First-principles data

AlTa$_{4}$C$_{3}$ MAX phase / r2SCAN meta-GGA / imaginary part of the dielectric constant due to interband transitions at 0.5 eV: 40 / imaginary part of the dielectric constant due to interband transitions at 0.75 eV: 25 / imaginary part of the dielectric constant due to interband transitions at 1 eV: 18 / imaginary part of the dielectric constant due to interband transitions at 1.25 eV: 12 / imaginary part of the dielectric constant due to interband transitions at 1.5 eV: 20 / imaginary part of the dielectric constant due to interband transitions at 2 eV: 31
PdCo$_{2}$Zr$_{2}$ (P4/mbm, no. 127) / r2SCAN meta-GGA / imaginary part of the dielectric constant due to interband transitions at 3 eV: 18 / imaginary part of the dielectric constant due to interband transitions at 5 eV: 9.4
In$_{2}$Pt$_{3}$As (Cmcm, no. 63) / r2SCAN meta-GGA / imaginary part of the dielectric constant due to interband transitions at 0.5 eV: 103 / imaginary part of the dielectric constant due to interband transitions at 0.75 eV: 51 / imaginary part of the dielectric constant due to interband transitions at 1 eV: 29 / imaginary part of the dielectric constant due to interband transitions at 1.25 eV: 30 / imaginary part of the dielectric constant due to interband transitions at 1.5 eV: 19 / imaginary part of the dielectric constant due to interband transitions at 2 eV: 13
ZnNiSc$_{2}$ (P4/mmm, no. 123) / r2SCAN meta-GGA / imaginary part of the dielectric constant due to interband transitions at 0.5 eV: 60 / imaginary part of the dielectric constant due to interband transitions at 0.75 eV: 32 / imaginary part of the dielectric constant due to interband transitions at 1 eV: 18 / imaginary part of the dielectric constant due to interband transitions at 1.25 eV: 12 / imaginary part of the dielectric constant due to interband transitions at 1.5 eV: 7.7 / imaginary part of the dielectric constant due to interband transitions at 2 eV: 7.5
Au$_{6}$AgCuBa$_{2}$ (C2/m, no. 12) / r2SCAN meta-GGA / imaginary part of the dielectric constant due to interband transitions at 3 eV: 8.3 / imaginary part of the dielectric constant due to interband transitions at 5 eV: 5.0
ZnIr$_{2}$Rh$_{3}$ (P4/mmm, no. 123) / r2SCAN meta-GGA / imaginary part of the dielectric constant due to interband transitions at 3 eV: 16 / imaginary part of the dielectric constant due to interband transitions at 5 eV: 5.5
AlTiSc$_{2}$N (P4/mmm, no. 123) / r2SCAN meta-GGA / imaginary part of the dielectric constant due to interband transitions at 0.5 eV: 15 / imaginary part of the dielectric constant due to interband transitions at 0.75 eV: 15 / imaginary part of the dielectric constant due to interband transitions at 1 eV: 13 / imaginary part of the dielectric constant due to interband transitions at 1.25 eV: 13 / imaginary part of the dielectric constant due to interband transitions at 1.5 eV: 15 / imaginary part of the dielectric constant due to interband transitions at 2 eV: 21
Ba3Pd2Bi4 (C2/m) / r2SCAN+rVV10 / imaginary part of the dielectric constant due to interband transitions at 0.5 eV: 15 / imaginary part of the dielectric constant due to interband transitions at 0.75 eV: 11 / imaginary part of the dielectric constant due to interband transitions at 1 eV: 14 / imaginary part of the dielectric constant due to interband transitions at 1.25 eV: 16 / imaginary part of the dielectric constant due to interband transitions at 1.5 eV: 19 / imaginary part of the dielectric constant due to interband transitions at 2 eV: 17
PdNi$_{3}$Y$_{4}$ (Pmm2, no. 25) / r2SCAN meta-GGA / imaginary part of the dielectric constant due to interband transitions at 0.5 eV: 35 / imaginary part of the dielectric constant due to interband transitions at 0.75 eV: 32 / imaginary part of the dielectric constant due to interband transitions at 1 eV: 27 / imaginary part of the dielectric constant due to interband transitions at 1.25 eV: 31 / imaginary part of the dielectric constant due to interband transitions at 1.5 eV: 25 / imaginary part of the dielectric constant due to interband transitions at 2 eV: 17
Ni$_{2}$Te$_{3}$Se (C2/m, no. 12) / r2SCAN+rVV10 / imaginary part of the dielectric constant due to interband transitions at 0.5 eV: 65 / imaginary part of the dielectric constant due to interband transitions at 0.75 eV: 48 / imaginary part of the dielectric constant due to interband transitions at 1 eV: 42 / imaginary part of the dielectric constant due to interband transitions at 1.25 eV: 36 / imaginary part of the dielectric constant due to interband transitions at 1.5 eV: 31 / imaginary part of the dielectric constant due to interband transitions at 2 eV: 22
Pd$_{3}$Zr$_{2}$Mg (P-3m1, no. 164) / r2SCAN meta-GGA / imaginary part of the dielectric constant due to interband transitions at 3 eV: 8.2 / imaginary part of the dielectric constant due to interband transitions at 5 eV: 10
Ti$_{4}$NSe$_{5}$ (C2/m, no. 12) / r2SCAN meta-GGA / imaginary part of the dielectric constant due to interband transitions at 3 eV: 8.3 / imaginary part of the dielectric constant due to interband transitions at 5 eV: 7.9
In$_{2}$MgBa$_{2}$Sb$_{4}$ (C2/m, no. 12) / r2SCAN+rVV10 / imaginary part of the dielectric constant due to interband transitions at 3 eV: 16 / imaginary part of the dielectric constant due to interband transitions at 5 eV: 7.4
ZnAgMg$_{3}$ (Pmmn, no. 59) / r2SCAN meta-GGA / imaginary part of the dielectric constant due to interband transitions at 3 eV: 6.0 / imaginary part of the dielectric constant due to interband transitions at 5 eV: 1.3
Zr$_{2}$ScY (Amm2, no. 38) / r2SCAN meta-GGA / imaginary part of the dielectric constant due to interband transitions at 3 eV: 13 / imaginary part of the dielectric constant due to interband transitions at 5 eV: 4.9
ScRhPdAl (F-43m) / r2SCAN meta-GGA / imaginary part of the dielectric constant due to interband transitions at 3 eV: 10 / imaginary part of the dielectric constant due to interband transitions at 5 eV: 13
Al$_{4}$Hf$_{2}$C$_{5}$ (R-3m, no. 166) / r2SCAN meta-GGA / imaginary part of the dielectric constant due to interband transitions at 3 eV: 3.9 / imaginary part of the dielectric constant due to interband transitions at 5 eV: 8.5
Ga$_{4}$Ir$_{2}$YLa (Amm2, no. 38) / r2SCAN meta-GGA / imaginary part of the dielectric constant due to interband transitions at 0.5 eV: 59 / imaginary part of the dielectric constant due to interband transitions at 0.75 eV: 27 / imaginary part of the dielectric constant due to interband transitions at 1 eV: 30 / imaginary part of the dielectric constant due to interband transitions at 1.25 eV: 25 / imaginary part of the dielectric constant due to interband transitions at 1.5 eV: 23 / imaginary part of the dielectric constant due to interband transitions at 2 eV: 20
CrMo$_{2}$W$_{6}$ (Fmmm, no. 69) / r2SCAN meta-GGA / imaginary part of the dielectric constant due to interband transitions at 3 eV: 22 / imaginary part of the dielectric constant due to interband transitions at 5 eV: 23
anticotunnite magnesium silicide / r2SCAN meta-GGA / imaginary part of the dielectric constant due to interband transitions at 0.5 eV: 3.3 / imaginary part of the dielectric constant due to interband transitions at 0.75 eV: 1.3 / imaginary part of the dielectric constant due to interband transitions at 1 eV: 3.3 / imaginary part of the dielectric constant due to interband transitions at 1.25 eV: 8.9 / imaginary part of the dielectric constant due to interband transitions at 1.5 eV: 17 / imaginary part of the dielectric constant due to interband transitions at 2 eV: 29
CrCa$_{3}$N$_{3}$ (P6$_{3}$/m, no. 176) / r2SCAN meta-GGA / imaginary part of the dielectric constant due to interband transitions at 0.5 eV: 13 / imaginary part of the dielectric constant due to interband transitions at 0.75 eV: 9.5 / imaginary part of the dielectric constant due to interband transitions at 1 eV: 3.6 / imaginary part of the dielectric constant due to interband transitions at 1.25 eV: 2.6 / imaginary part of the dielectric constant due to interband transitions at 1.5 eV: 3.6 / imaginary part of the dielectric constant due to interband transitions at 2 eV: 4.6
Pt2ZnAl3 (Pmc21) / r2SCAN meta-GGA / imaginary part of the dielectric constant due to interband transitions at 0.5 eV: 26 / imaginary part of the dielectric constant due to interband transitions at 0.75 eV: 20 / imaginary part of the dielectric constant due to interband transitions at 1 eV: 22 / imaginary part of the dielectric constant due to interband transitions at 1.25 eV: 19 / imaginary part of the dielectric constant due to interband transitions at 1.5 eV: 17 / imaginary part of the dielectric constant due to interband transitions at 2 eV: 15
Pd$_{9}$Ca$_{2}$Sr (R-3m, no. 166) / r2SCAN meta-GGA / imaginary part of the dielectric constant due to interband transitions at 3 eV: 9.3 / imaginary part of the dielectric constant due to interband transitions at 5 eV: 5.0
In$_{4}$PtRhLa$_{2}$ (Amm2, no. 38) / r2SCAN meta-GGA / imaginary part of the dielectric constant due to interband transitions at 0.5 eV: 67 / imaginary part of the dielectric constant due to interband transitions at 0.75 eV: 30 / imaginary part of the dielectric constant due to interband transitions at 1 eV: 20 / imaginary part of the dielectric constant due to interband transitions at 1.25 eV: 22 / imaginary part of the dielectric constant due to interband transitions at 1.5 eV: 22 / imaginary part of the dielectric constant due to interband transitions at 2 eV: 23
Rh$_{2}$BiTe$_{3}$ (P-3m1, no. 164) / r2SCAN+rVV10 / imaginary part of the dielectric constant due to interband transitions at 0.5 eV: 169 / imaginary part of the dielectric constant due to interband transitions at 0.75 eV: 103 / imaginary part of the dielectric constant due to interband transitions at 1 eV: 49 / imaginary part of the dielectric constant due to interband transitions at 1.25 eV: 31 / imaginary part of the dielectric constant due to interband transitions at 1.5 eV: 21 / imaginary part of the dielectric constant due to interband transitions at 2 eV: 20
PdLa$_{4}$S$_{7}$ (C2/m, no. 12) / r2SCAN meta-GGA / imaginary part of the dielectric constant due to interband transitions at 3 eV: 4.3 / imaginary part of the dielectric constant due to interband transitions at 5 eV: 7.7
Ag$_{2}$MgSc$_{2}$ (P4/mbm, no. 127) / r2SCAN meta-GGA / imaginary part of the dielectric constant due to interband transitions at 3 eV: 5.9 / imaginary part of the dielectric constant due to interband transitions at 5 eV: 6.2
Ag$_{3}$CuPd$_{4}$ (I4/mmm, no. 139) / r2SCAN meta-GGA / imaginary part of the dielectric constant due to interband transitions at 0.5 eV: 3.9 / imaginary part of the dielectric constant due to interband transitions at 0.75 eV: 13 / imaginary part of the dielectric constant due to interband transitions at 1 eV: 19 / imaginary part of the dielectric constant due to interband transitions at 1.25 eV: 19 / imaginary part of the dielectric constant due to interband transitions at 1.5 eV: 17 / imaginary part of the dielectric constant due to interband transitions at 2 eV: 14
GaNb$_{2}$B (P6$_{3}$/mmc, no. 194) / r2SCAN meta-GGA / imaginary part of the dielectric constant due to interband transitions at 0.5 eV: 33 / imaginary part of the dielectric constant due to interband transitions at 0.75 eV: 31 / imaginary part of the dielectric constant due to interband transitions at 1 eV: 28 / imaginary part of the dielectric constant due to interband transitions at 1.25 eV: 25 / imaginary part of the dielectric constant due to interband transitions at 1.5 eV: 21 / imaginary part of the dielectric constant due to interband transitions at 2 eV: 17
NiZrSi (Pnma, no. 62) / r2SCAN meta-GGA / imaginary part of the dielectric constant due to interband transitions at 0.5 eV: 29 / imaginary part of the dielectric constant due to interband transitions at 0.75 eV: 42 / imaginary part of the dielectric constant due to interband transitions at 1 eV: 40 / imaginary part of the dielectric constant due to interband transitions at 1.25 eV: 34 / imaginary part of the dielectric constant due to interband transitions at 1.5 eV: 28 / imaginary part of the dielectric constant due to interband transitions at 2 eV: 21
GaAu$_{2}$Y (R-3m, no. 166) / r2SCAN meta-GGA / imaginary part of the dielectric constant due to interband transitions at 3 eV: 9.4 / imaginary part of the dielectric constant due to interband transitions at 5 eV: 8.1
ScNb2Si2 (P4/mbm) / r2SCAN meta-GGA / imaginary part of the dielectric constant due to interband transitions at 0.5 eV: 38 / imaginary part of the dielectric constant due to interband transitions at 0.75 eV: 14 / imaginary part of the dielectric constant due to interband transitions at 1 eV: 14 / imaginary part of the dielectric constant due to interband transitions at 1.25 eV: 19 / imaginary part of the dielectric constant due to interband transitions at 1.5 eV: 23 / imaginary part of the dielectric constant due to interband transitions at 2 eV: 23